Simulation summary

Formula & Space group & Functional & Remark & Total spin moment [μB/formula unit] \\
\hline
MnMoP2 & P63/mmc & WC & other calculations of this phase find no net moment & 1.42 \\